Computed values

According to DFT (r2SCAN), F6 Pb1 Ra1 (P2$_{1}$/c, #14) has a r2SCAN electronic dielectric constant of 2.67. According to DFT (r2SCAN), Mg2SiO4 (Fd-3m) has a r2SCAN electronic dielectric constant of 2.90.